Measured properties

## Co
Measured results
Sommerfeld coefficient: 4.98 mJ/(mol K²)

## SmV2Al20 (Fd-3m, CeCr2Al20 type, in ordered state below 2.9 K)
Measured results
Sommerfeld coefficient: 720 mJ/(mol K²)